DFT results

Ca3Cu3(AsO4)4 in C2
functional: r²SCAN
electron effective mass for density of states calculations: 6.6 m0
conduction-band effective DOS at 300 K: 4.3e+20 per cm³
energy offset of the next same-spin conduction band: 0.00 eV
energy distance to the bottom of the conduction band of opposite spin: 0.03 eV
hole effective mass mh*: 5.7 m0
valence-band density-of-states effective mass: 7.8 m0

silver tetrachlorogallate in I-4
functional: r²SCAN+rVV10
electron effective mass for density of states calculations: 0.47 m0
conduction-band effective DOS at 300 K: 8e+18 per cm³
ΔE to next CB: 2.08 eV
hole effective mass mh*: 9.5 m0
valence-band density-of-states effective mass: 14 m0
effective density of states in the valence band at 300 K: 1.3e+21 per cm³

Na2In2ZrS6 in C2/m
functional: r²SCAN
electron effective mass for density of states calculations: 2.7 m0
conduction-band effective DOS at 300 K: 1.1e+20 per cm³
ΔE to next CB: 0.90 eV
hole effective mass mh*: 1.3 m0
valence-band density-of-states effective mass: 3.7 m0
effective density of states in the valence band at 300 K: 1.8e+20 per cm³

Tl2BiInBr6 in R3
functional: r²SCAN+rVV10
electron effective mass for density of states calculations: 5.1 m0
conduction-band effective DOS at 300 K: 2.9e+20 per cm³
ΔE to next CB: 0.11 eV
hole effective mass mh*: 0.70 m0
valence-band density-of-states effective mass: 0.66 m0
effective density of states in the valence band at 300 K: 1.3e+19 per cm³

Li2LaTbO2Se2 in P4mm
functional: r²SCAN
electron effective mass for density of states calculations: 1.7 m0
conduction-band effective DOS at 300 K: 5.8e+19 per cm³
ΔE to next CB: 0.44 eV
hole effective mass mh*: 0.79 m0
valence-band density-of-states effective mass: 3.0 m0
effective density of states in the valence band at 300 K: 1.3e+20 per cm³

C10H10Br2HgN6O2 in P-1
functional: r²SCAN+rVV10
electron effective mass for density of states calculations: 8.8 m0
conduction-band effective DOS at 300 K: 6.6e+20 per cm³
ΔE to next CB: 0.01 eV
hole effective mass mh*: 1.0 m0
valence-band density-of-states effective mass: 2.1 m0
effective density of states in the valence band at 300 K: 7.6e+19 per cm³

CsLiPb2Br6 in R3
functional: r²SCAN+rVV10
electron effective mass for density of states calculations: 2.3 m0
conduction-band effective DOS at 300 K: 8.8e+19 per cm³
ΔE to next CB: 0.03 eV
hole effective mass mh*: 0.68 m0
valence-band density-of-states effective mass: 0.65 m0
effective density of states in the valence band at 300 K: 1.3e+19 per cm³

Cs4RbKAs2 in P-6m2
functional: r²SCAN+rVV10
electron effective mass for density of states calculations: 0.20 m0
conduction-band effective DOS at 300 K: 2.3e+18 per cm³
ΔE to next CB: 1.54 eV
hole effective mass mh*: 2.5 m0
valence-band density-of-states effective mass: 4.3 m0
effective density of states in the valence band at 300 K: 2.2e+20 per cm³